{"formula": "CdHgMg₂Se₄", "sg": "#82", "xc": "PET-OMAD-S (machine-learned potential)", "unit cell volume [Å³]": 436.1, "number of formula units Z": 2}
{"formula": "Se₇TaTeW₃", "sg": "#156", "xc": "r2SCAN+D3(BJ)", "volume of the conventional unit cell (Z = 1) [Å³]": 257.5}